First-principles data

According to r²SCAN+U, FeBi2O2F4 [Cmce] has a max. atomic moment of 3.40 Bohr magnetons, a magnetisation μ_0M of 0.00 T and an energy advantage of parallel spin alignment over the best alternative arrangement of -25 meV per magnetic atom.
According to r²SCAN, MnRh2Si [Pnma] has a max. atomic moment of 3.89 Bohr magnetons, a magnetisation μ_0M of 0.00 T, a magnitude of the spin polarisation of the Fermi-level density of states of 0.0 % and an energy advantage of parallel spin alignment over the best alternative arrangement of -34 meV per magnetic atom.
At the GGA-PBE level, InScN2 [P-4m2] (+2% biaxial strain in the (001) plane) shows a theoretical band-gap energy of 1.4 eV.
At the r²SCAN level, Be2EuBaSi2 [P-3m1] shows a crystal density of 4.58 g/cm3, an atomisation energy per atom of 3.86 eV/atom and a density of states at the Fermi level of 0.62 per eV per atom.
According to r²SCAN, NaMn2CuAs2 [Pmmn] has a formation energy per atom of -0.5 eV/atom.
According to the Bethe-Salpeter equation (on r²SCAN's bands), CaBaCl8 [C2/m] has a BSE binding energy of the lowest singlet exciton of 2.774 eV, an E(first bright exciton) − E(S_1) of 1919 meV, a total oscillator strength of the lowest bright exciton of 0.70 per nm³, a polarization-maximized oscillator strength of the lowest bright excitonic transition of 2.1 per nm³ and an energy of the lowest singlet exciton relative to the lowest triplet of 859.2 meV.
At the the Bethe-Salpeter equation (on r²SCAN's bands) level, cesium tin fluoride [Cmcm] shows a BSE binding energy of the lowest singlet exciton of 1.077 eV, an E(first bright exciton) − E(S_1) of 0.000 meV, an energy of the first non-dark singlet exciton relative to the lowest singlet of 0.000 meV, a total oscillator strength of the lowest bright exciton of 2.80 per nm³, a polarization-maximized oscillator strength of the lowest bright excitonic transition of 8.4 per nm³ and an energy of the lowest singlet exciton relative to the lowest triplet of 688.8 meV.
At the r²SCAN level, GeMoO4 [I41/a] shows a formation energy per atom of -1.7 eV/atom.